Calculated properties

Task: estimate the DFT (r2SCAN) result for Si3As4 (P-43m, #215).
Answer: maximum phonon frequency 436 cm-1, highest long-wavelength LO phonon frequency ω_LO 436 cm-1, DOS-weighted average phonon frequency ω_av 233 cm-1, first-moment Debye temperature 448 K, largest gap in the vibrational density of states (VDOS) 95 cm-1 and zero-point vibrational energy (ZPVE) 43.4 meV/atom

Q: What does DFT (r2SCAN) give for K2NiF4-type Ca2SiO4?
A: The maximum phonon frequency is 880 cm-1, the highest long-wavelength LO phonon frequency ω_LO is 835 cm-1, the DOS-weighted average phonon frequency ω_av is 404 cm-1, the first-moment Debye temperature is 774 K, the largest gap in the vibrational density of states (VDOS) is 0 cm-1 and the zero-point vibrational energy (ZPVE) is 75.1 meV/atom.

Task: estimate the r2SCAN+U result for BaNiF5 (P212121).
Answer: maximum phonon frequency 650 cm-1, highest long-wavelength LO phonon frequency ω_LO 650 cm-1, DOS-weighted average phonon frequency ω_av 272 cm-1, first-moment Debye temperature 521 K, largest gap in the vibrational density of states (VDOS) 76 cm-1 and zero-point vibrational energy (ZPVE) 50.5 meV/atom

Q: What does DFT (r2SCAN) give for A15 Zr3Sn?
A: The maximum phonon frequency is 240 cm-1, the DOS-weighted average phonon frequency ω_av is 127 cm-1, the first-moment Debye temperature is 243 K, the largest gap in the vibrational density of states (VDOS) is 0 cm-1, the zero-point vibrational energy (ZPVE) is 23.6 meV/atom and the isochoric specific heat capacity (298 K) is 0.246 J/(g K).

Q: What does DFT (r2SCAN) give for cristobalite-type BAsO4 (I-4)?
A: The maximum phonon frequency is 1112 cm-1, the highest long-wavelength LO phonon frequency ω_LO is 1112 cm-1, the DOS-weighted average phonon frequency ω_av is 559 cm-1, the first-moment Debye temperature is 1072 K, the largest gap in the vibrational density of states (VDOS) is 157 cm-1 and the zero-point vibrational energy (ZPVE) is 103.9 meV/atom.

Task: estimate the r2SCAN+U+rVV10 result for Bi2FeO(SeO3)2Cl3 (P21/m).
Answer: maximum phonon frequency 844 cm-1, highest long-wavelength LO phonon frequency ω_LO 840 cm-1, DOS-weighted average phonon frequency ω_av 288 cm-1, first-moment Debye temperature 553 K, largest gap in the vibrational density of states (VDOS) 79 cm-1 and zero-point vibrational energy (ZPVE) 53.6 meV/atom

Task: estimate the DFT (r2SCAN) result for BaIrO5 (P-1, #2) (remark: may be too low, without LO-TO splitting).
Answer: maximum phonon frequency 799 cm-1

Q: What does r2SCAN+rVV10 give for Te2SO7 (Pmn21)?
A: The maximum phonon frequency is 1208 cm-1, the DOS-weighted average phonon frequency ω_av is 425 cm-1, the first-moment Debye temperature is 815 K, the largest gap in the vibrational density of states (VDOS) is 141 cm-1, the zero-point vibrational energy (ZPVE) is 79.0 meV/atom and the isochoric specific heat capacity (298 K) is 0.439 J/(g K).

Task: estimate the DFT (r2SCAN) result for A15 Mo3Al (Pm-3n, #223).
Answer: maximum phonon frequency 359 cm-1, DOS-weighted average phonon frequency ω_av 232 cm-1, first-moment Debye temperature 445 K, largest gap in the vibrational density of states (VDOS) 55 cm-1, zero-point vibrational energy (ZPVE) 43.1 meV/atom and isochoric specific heat capacity (298 K) 0.283 J/(g K)

Task: estimate the DFT (r2SCAN) result for SrAu2S4 (I4_1/a, #88).
Answer: maximum phonon frequency 369 cm-1, DOS-weighted average phonon frequency ω_av 198 cm-1, first-moment Debye temperature 381 K, largest gap in the vibrational density of states (VDOS) 55 cm-1, zero-point vibrational energy (ZPVE) 36.9 meV/atom and isochoric specific heat capacity (298 K) 0.260 J/(g K)

Task: estimate the DFT (r2SCAN) result for beta-RbSiH3.
Answer: maximum phonon frequency 1984 cm-1, highest long-wavelength LO phonon frequency ω_LO 1975 cm-1, DOS-weighted average phonon frequency ω_av 689 cm-1, first-moment Debye temperature 1321 K, largest gap in the vibrational density of states (VDOS) 877 cm-1 and zero-point vibrational energy (ZPVE) 128.0 meV/atom

Q: What does r2SCAN+rVV10 give for Cs3AlTe3 (P2_1/c, #14)?
A: The maximum phonon frequency is 329 cm-1, the DOS-weighted average phonon frequency ω_av is 96 cm-1, the first-moment Debye temperature is 184 K, the largest gap in the vibrational density of states (VDOS) is 92 cm-1, the zero-point vibrational energy (ZPVE) is 17.9 meV/atom and the isochoric specific heat capacity (298 K) is 0.209 J/(g K).

Task: estimate the DFT (r2SCAN) result for Ag2Cu2TiS4 (I-42m, #121).
Answer: maximum phonon frequency 445 cm-1, highest long-wavelength LO phonon frequency ω_LO 445 cm-1, DOS-weighted average phonon frequency ω_av 192 cm-1, first-moment Debye temperature 369 K, largest gap in the vibrational density of states (VDOS) 104 cm-1 and zero-point vibrational energy (ZPVE) 35.8 meV/atom

Task: estimate the DFT (r2SCAN) result for Cs2LiAsO4 (Cmc2_1, #36).
Answer: maximum phonon frequency 853 cm-1, highest long-wavelength LO phonon frequency ω_LO 852 cm-1, DOS-weighted average phonon frequency ω_av 310 cm-1, first-moment Debye temperature 595 K, largest gap in the vibrational density of states (VDOS) 269 cm-1 and zero-point vibrational energy (ZPVE) 57.7 meV/atom

Task: estimate the DFT (r2SCAN) result for ZrCo2Si2 (I4/mmm, #139).
Answer: maximum phonon frequency 510 cm-1, DOS-weighted average phonon frequency ω_av 282 cm-1, first-moment Debye temperature 541 K, largest gap in the vibrational density of states (VDOS) 79 cm-1, zero-point vibrational energy (ZPVE) 52.5 meV/atom and isochoric specific heat capacity (298 K) 0.397 J/(g K)

Q: What does DFT (r2SCAN) give for CsNa2Be6(BO3)5 (C2, #5)?
A: The maximum phonon frequency is 1479 cm-1, the highest long-wavelength LO phonon frequency ω_LO is 1479 cm-1, the DOS-weighted average phonon frequency ω_av is 597 cm-1, the first-moment Debye temperature is 1146 K, the largest gap in the vibrational density of states (VDOS) is 128 cm-1 and the zero-point vibrational energy (ZPVE) is 111.1 meV/atom.